Crystal  Symmetry  System  Method  Result
ZnRu<sub>3</sub>Hf<sub>4</sub>  P4/mmm  -  DFT (r2SCAN)  unit-cell edge length a 3.235 Å; cell length c 13.04 Å; theoretical density 13.17 g/cm³; average nearest-neighbour interatomic distance 2.798 Å; shortest Ru–X distance (X in the first shell) 2.788 Å; distance from ruthenium to the furthest atom in its first coordination sphere 2.811 Å
In<sub>2</sub>ScN<sub>3</sub>  P3m1  -  DFT (r2SCAN)  unit-cell edge length a 3.518 Å; cell length c 8.544 Å; theoretical density 5.742 g/cm³; average nearest-neighbour interatomic distance 2.133 Å; min. internuclear distance 2.094 Å
Co<sub>3</sub>PdSiGe<sub>3</sub>  Cm  -2.4% biaxial strain in the (100) plane  DFT (r2SCAN)  unit-cell edge length a 11.94 Å; b-axis length 3.504 Å; cell length c 5.301 Å; theoretical density 8.323 g/cm³; average nearest-neighbour interatomic distance 2.304 Å; shortest Co–X distance (X in the first shell) 2.207 Å
Sb3Se2  R-3m  -1.2% biaxial strain in the (0001) plane  DFT (r2SCAN)  unit-cell edge length a 4.053 Å; cell length c 29.78 Å; theoretical density 6.153 g/cm³; average nearest-neighbour interatomic distance 2.860 Å; shortest Se–X distance (X in the first shell) 2.865 Å; distance from selenium to the furthest atom in its first coordination sphere 3.419 Å